| Compound | Space group | System | Functional | Remark | Result |
|---|---|---|---|---|---|
| InP | - | C–C defect pair (C$_{\mathrm{P}}$–C$_{\mathrm{P}}$) | DFT-HSE06 | the host may rearrange around C_P–C_P(0) | metastable (+/0) CTL above the VBM 0.68 eV; metastable (+/0) CTL below the CBM 0.67 eV |
| monoclinic HfO2 | P21/c | N on O's site next to S on O's site | DFT-HSE06 | N_O–S_O(+5) may not be converged; a level of N_O–S_O may be missing | metastable (5+/4+) CTL above the VBM 1.72 eV; metastable (5+/4+) CTL below the CBM 3.97 eV |